First-principles data

| Formula | Space group | Theory | Result |
|---|---|---|---|
| Cu<sub>2</sub>HgSnSe<sub>2</sub>S<sub>2</sub> | C2 | r2SCAN | elastic constant (C44) 32.7 GPa; elastic constant (C55) 20.1 GPa; elastic constant (C66) 33.0 GPa; elastic constant (C15) -8.5 GPa; elastic constant (C25) 0.4 GPa; elastic constant (C35) 7.7 GPa |
| ScAg<sub>3</sub>Zn<sub>8</sub> | P3m1 | r2SCAN | unscreened plasma energy of free electrons 3.98 eV; least unscreened plasma energy over polarisations 3.61 eV; lowest plasmon 11.16 eV; plasmonic quality −ε1/ε2 at 633 nm 0.40; sunlight absorbed by an opaque piece 34 %; daylight through a 10 nm film 20 % |
| Sr2EuTe3 | P-3m1 | r²SCAN+rVV10 | volume 36.3 Å³ per atom |
| LaAu<sub>3</sub>Bi | Cmcm | r2SCAN | quadrupole coupling size (Bi) 257 MHz; highest NQR line (Bi) 40.3 MHz |
| ScCoPtSn | F-43m | r2SCAN | unscreened plasma energy of free electrons 3.10 eV; lowest plasmon 13.82 eV; sunlight absorbed by an opaque piece 50 %; daylight through a 10 nm film 18 %; mean interband ε2 from 800 to 2500 nm 7.7 |
| Heusler Co<sub>2</sub>MnGa | - | r²SCAN+DMFT at 600 K with a fixed double counting | magnetic ions' share of the states at the poorer edge of the gap by DMFT, taken as 0 if there is no gap or a wide band sets it 0.00 %; mean lasting moment of the Mn atoms by DMFT 3.26 μB |
| AgCuAl2Te4 | I-4 | r²SCAN + spin-orbit coupling | undoped conductivity over relaxation time (900 K) 0.00045 ×10¹⁸ per Ω m s |
| Ga<sub>4</sub>V<sub>2</sub>O<sub>9</sub> | P-3c1 | r²SCAN+U and HSE06 | static dielectric constant 22.7 |
| C<sub>8</sub>H<sub>11</sub>Cl<sub>2</sub>O<sub>2</sub>PPd | P-1 | r²SCAN+rVV10 | field gradient Vzz (P) -8.37 ×10²¹ V/m²; field gradient's asymmetry (P) 0.80 |
| Ta<sub>2</sub>Mo<sub>2</sub>S<sub>5</sub>Se<sub>3</sub> | P3m1 | LDA | density of states within about 0.4 eV of the Fermi level 0.371 states/eV per atom |
| Mg<sub>2</sub>Zn<sub>4</sub>Se<sub>3</sub>Te<sub>3</sub> | P3m1 | r2SCAN | formation energy -0.85 eV per atom |
| BaCu(CO<sub>3</sub>)F<sub>2</sub> | Pbcm | r2SCAN | highest phonon frequency 1571 cm-1; highest longitudinal phonon frequency at gamma 1571 cm-1; mean phonon frequency 423 cm-1; Debye temperature of the mean phonon frequency 812 K; widest phonon gap 295 cm-1; zero point energy 78.8 meV/atom |